Crystal & Space group & Theory & Remark & Mixing energy relative to PbO2 and ZrO2 in the I41/amd structure [meV atom⁻¹] \\
\hline
ZrPbO4 & I-4m2 & AM05 & doubtful: it includes the strain energy of another functional's geometry & 23.75 \\